ordered GeSe0.25Te0.75 in Pm, +1.6% uniaxial strain along [100], other dimensions held
functional: r²SCAN
computed VBM–CBM gap: 0.37 eV

TiW2Ge2 in P4/mbm
functional: WC
computed VBM–CBM gap: 0.00 eV

Mn9Cd3CN2 in P-3m1
functional: HSE
computed VBM–CBM gap: 0.00 eV

Pr2Te4O11 in C2/c, on the r2SCAN structure
functional: r²SCANh
remark: 4f levels left out
computed VBM–CBM gap: 4.57 eV

Ti6CSb2 in Fm-3m, (111) slab, 14.3 Å film
functional: HSE
computed VBM–CBM gap: 0.00 eV

Hf3Cu in P4/mmm, on the lattice of Hf3Pd
functional: GGA-PBEsol
computed VBM–CBM gap: 0.00 eV

CaLa2N in P-3m1
functional: r²SCAN+rVV10
computed VBM–CBM gap: 0.00 eV

Sr2Ca2BiSbO in I4mm
functional: GW (G₀W₀@r²SCAN)
computed VBM–CBM gap: 1.85 eV

MnTiCl6 in P-31m
functional: HSE
computed VBM–CBM gap: 2.54 eV

C16H12ClNO3 in P-1
functional: HSE
computed VBM–CBM gap: 3.41 eV

Na2AgAlAs2 in Ibam
functional: HSE
computed VBM–CBM gap: 1.12 eV

La2PdGa7 in P-4m2
functional: r²SCAN
computed VBM–CBM gap: 0.00 eV

Pb4SSe3 in Pmmm
functional: r²SCAN+SOC
remark: doubtful: the gap is so narrow that the bands may be crossed or inverted
computed VBM–CBM gap: 0.03 eV

cadmium thiogallate (CdGa2S4) in P-42m
functional: RS-DDH
computed VBM–CBM gap: 3.15 eV
lab value: CdGa2S4 (defect chalcopyrite, I-4): band gap = 3.44 eV (298 K)

NiAs-type niobium monosulfide in P6_3/mmc, -2% uniaxial strain along [1-100]
functional: HSE
computed VBM–CBM gap: 0.00 eV

Ba2YWO6 in P4_2/m
functional: HSE
computed VBM–CBM gap: 0.80 eV

Na2C3O2 in C2/c
functional: HSE
computed VBM–CBM gap: 5.09 eV

CaF2 in Pnma
functional: r²SCAN
computed VBM–CBM gap: 8.73 eV
lab value: CaF2 (Fm-3m): band gap = 12.1 eV (bulk)

Mg3CdZn4Se8 in P3m1, on the lattice of Mg3CdZn4S8
functional: DD-r²SCANH
computed VBM–CBM gap: 3.10 eV

Fe7Co in Im-3m
functional: r²SCAN
computed VBM–CBM gap: 0.00 eV

Cs4Au2BiAs in Amm2
functional: HSE
computed VBM–CBM gap: 1.54 eV

RuO(PO4) in C2/c
functional: r²SCAN
computed VBM–CBM gap: 0.57 eV

SrPb2Te3 in P-3m1, (11-20) slab, 11.5 Å film
functional: HSE
computed VBM–CBM gap: 1.37 eV

Ag2CuTaTe4 in P-42m
functional: mBJ
computed VBM–CBM gap: 1.39 eV

Ba2SnP2Te in Pnma
functional: HSE
computed VBM–CBM gap: 0.76 eV

Pb3SnSe4 in I4/mmm, (100) slab, 12.1 Å film
functional: DFT-LDA
computed VBM–CBM gap: 0.75 eV

Dy3NiGaS7 in P6_3
functional: HSE
remark: 4f levels left out
computed VBM–CBM gap: 2.85 eV

Y5P4 in I4/m
functional: HSE
computed VBM–CBM gap: 0.00 eV

pentaniobium trisilicide (Nb5Si3) in I4/mcm
functional: r²SCAN
computed VBM–CBM gap: 0.00 eV
lab value: band gap = 0 eV (metallic, no gap)

MgAs2 in I4_122
functional: HSE
computed VBM–CBM gap: 1.49 eV

MgVI4 in P2/m
functional: SCAN0
computed VBM–CBM gap: 4.87 eV

Ga2(SO4)(TeO3)(OH)2 in P21/m
functional: HSE
computed VBM–CBM gap: 6.04 eV